DFT results

At the SCAN level, spinel CdY2S4 (space group Fd-3m) shows a unit cell volume (56 atoms) of 1415 Å³.